With PBEsol, we obtain for MnFeCo6 (P4/mmm) (remark: doubtful) a total magnetic moment of 7.37 μB/formula unit.